Calculated properties

Crystal & Space group & System & Method & Au quadrupole splitting [mm/s] \\
\hline
cubic PdAu & Pm$\bar{3}$m & 197Au Mössbauer effect & r²SCAN & 0.00 \\
cubic HfPdAuGa & F$\bar{4}$3m & 197Au Mössbauer effect & r²SCAN & 0.00 \\